Simulation summary

r2SCAN+rVV10 predicts that tetragonal triberyllium diphosphide (P-42<sub>1</sub>m) has a net spin moment of 0.0 Bohr magnetons per atom.

BEEF-vdW gives tetragonal Ni<sub>12</sub>MgSi<sub>3</sub> (P4/mmm) a net spin moment of 0.1 Bohr magnetons per atom.